Computed values

compound & space group & case & functional & remark & magnetic moment per atom [μB per atom] \\
\hline
tetragonal Sc$_5$Ni$_2$Au & I4/mcm, no. 140 & - & r2SCAN & - & 0.10 \\
rhombohedral Fe$_6$Co & R$\bar{3}$m, no. 166 & (0001) slab, t$_{film}$ = 17.0 Å & HISS & doubtful: the cells may be in different spin or electronic states, so their differences needn't come from the stated change & 2.68 \\
triclinic RbTlFe$_2$Br$_8$ & P$\bar{1}$, no. 2 & - & r2SCAN+U+rVV10 & - & 0.00 \\
MnCO3 & P2/c & - & r2SCAN+U & - & 0.00 \\
monoclinic Sr$_4$CrFeO$_6$ & C2/m, no. 12 & under uniaxial strain of +0.8% in the [001] direction & vdW-DF2 & - & 0.17 \\
monoclinic La$_4$Co$_5$Ru & C2/m, no. 12 & - & PBEsol & - & 0.00 \\
rhombohedral InGa$_3$TiSb$_5$ & R3m, no. 160 & - & TASK & - & 0.10 \\
orthorhombic La$_2$Mn$_2$O$_3$Te$_2$ & Immm, no. 71 & - & HSE06 & - & 0.00 \\